First-principles data

Formula, Symmetry, Functional, Remark, Result
Ni2Cr2Se5, P3, r²SCAN+rVV10, -, volume of the unit cell 980.6 Å³; number of atoms in the cell 54
HfNbSi2C4, "P3m1, no. 156", MACE-MPA-0 (machine-learned potential), -, volume of the unit cell (Z = 1) 103.6 Å³
C4N5S3, "P-1, no. 2", r²SCAN+D3(BJ), -, volume of the unit cell (24 atoms) 324.4 Å³
pyrochlore Bi2Pt2O7, -, HSE06, -, volume of the unit cell 1116 Å³; number of atoms in the cell 88
Ti8Al2C3N3, P3m1, GFN1-xTB (tight binding), -, volume of the unit cell (Z = 1) 170.4 Å³
Ga3Rh(NO2)4(NO3)16, "P1, no. 1", r²SCAN+rVV10, -, volume of the unit cell (80 atoms) 976.8 Å³; volume per atom 12.21 Å³
LiCl·2H2O, "P21/c, no. 14", r²SCAN+rVV10, -, volume of the unit cell (32 atoms) 306.2 Å³
La2FeAlO6, "Fm-3m, no. 225", r2SCAN, -, volume of the unit cell (Z = 4) 457.6 Å³; volume per atom 11.44 Å³
CrWB2, "Amm2, no. 38", MACE-MPA-0 (machine-learned potential), -, volume of the unit cell (8 atoms) 74.56 Å³
Cs3RbAu2As2, "Pm, no. 6", PBEsol, -, volume of the unit cell 274.8 Å³; number of formula units Z 1
La4AsP3, Pm-3m, PET-OMAD-S (machine-learned potential), -, volume of the unit cell 220.2 Å³; number of formula units Z 1; volume per atom 27.52 Å³
Au2HgGeTe2S2, "C2, no. 5", PET-OMAD-S+D3(BJ) (machine-learned potential), -, volume of the unit cell 382.3 Å³; number of formula units Z 2; volume per atom 23.89 Å³
Cs2Fe4GeO9, "C2, no. 5", PBE+U, -, volume of the unit cell (Z = 2) 671.7 Å³; volume per atom 20.99 Å³
NaLiMn2Cl6, R3, LDA, -, volume of the unit cell (hexagonal axes) 598.0 Å³; number of atoms in the cell 30; volume per atom 19.93 Å³
HfZr, "P-6m2, no. 187", PET-MAD-S 1.6 (machine-learned potential), -, volume of the unit cell 46.07 Å³; number of formula units Z 1
Au5Zn5Al, "P-1, no. 2", r2SCAN, -, volume of the unit cell 180.2 Å³; number of atoms in the cell 11
CaIr3Ge2, Imma, r2SCAN, -, volume of the unit cell (Z = 4) 411.6 Å³
HfNi2Si2, "I4/mmm, no. 139", PBEsol, -, volume of the unit cell 132.3 Å³; number of formula units Z 2
hexagonal GaN, -, PBE, -, volume of the unit cell (4 atoms) 48.63 Å³
Y3Co2B2N3, "I4/mmm, no. 139", r2SCAN, -, volume of the unit cell 338.6 Å³; number of formula units Z 2
HfSi3O8, Fmm2, PBE, -, volume of the unit cell (Z = 4) 1011 Å³
FePt2Pd2Ni3, "P2/m, no. 10", PBEsol, -, volume of the unit cell 103.9 Å³; number of atoms in the cell 8
Sc2TiN3, P-3m1, PBEsol, -, volume of the unit cell (6 atoms) 62.49 Å³
Li4IrO4, "I4/m, no. 87", PBEsol, not the ground state, volume of the unit cell 185.6 Å³; number of atoms in the cell 18
PdSn, P63/mmc, SevenNet-l3i5 (machine-learned potential), -, volume of the unit cell (4 atoms) 83.20 Å³
ScGa3P4, "P-43m, no. 215", HSE06, -, volume of the unit cell 175.2 Å³; number of atoms in the cell 8; volume per atom 21.90 Å³
ZrIrGe, "P-6m2, no. 187", r2SCAN, -, volume of the unit cell 50.32 Å³; number of formula units Z 1; volume per atom 16.77 Å³
L12 YPd3, -, PBEsol, -, volume of the unit cell 66.80 Å³; number of formula units Z 1
Mn2SiO4, I4/mmm, r2SCAN, -, volume of the unit cell 134.0 Å³; number of atoms in the cell 14; volume per atom 9.570 Å³
Ga2AsPS6Se2, "P1, no. 1", PET-OMAD-S (machine-learned potential), -, volume of the unit cell (Z = 1) 281.1 Å³
Cd5In3, "P3m1, no. 156", PBEsol, -, volume of the unit cell 180.8 Å³; number of atoms in the cell 8; volume per atom 22.60 Å³
ordered Cd0.25Hg0.25Zn0.5Te, "Cm, no. 8", PBEsol, -, volume of the unit cell (16 atoms) 495.8 Å³